| formula | space group | case | method | result |
|---|---|---|---|---|
| CoScTe | F-43m, no. 216 | - | DFT (r2SCAN) | formation energy -0.77 eV/atom |
| Al5PAs3Sb | Imm2 | - | PET-OMAD-S (machine-learned potential) | volume 23.5 Å³/atom |
| Cu2ZnSiSe2S2 | C2, no. 5 | - | HSE06+D3 | theoretical band gap 2.24 eV |
| Sc2CrMoN5 | P3m1, no. 156 | - | DFT (r2SCAN) | formation energy -1.26 eV/atom |
| Y7ScO12 | C2/c, no. 15 | Y 3d5/2 XPS peak | hybrid DFT (HSE06) | binding energy from the valence band top 152.79 eV |
| SrMg2Bi2 | P-3m1, no. 164 | - | r2SCAN+rVV10 | density 5.82 g/cm³; energy above competing phases -105 meV/atom; cohesive energy 2.89 eV/atom |
| Li2MgCdAs2 | P-4m2, no. 115 | - | DFT (PBEsol) | volume 19.8 Å³/atom |
| Sr2Ag4GaAl3 | P-4m2, no. 115 | - | DFT (r2SCAN) | unscreened plasma energy of free electrons 5.41 eV; least unscreened plasma energy over polarisations 4.36 eV; lowest plasmon 9.95 eV; plasmonic quality −ε1/ε2 at 633 nm 1.3; sunlight absorbed by an opaque piece 25 %; daylight through a 10 nm film 36 % |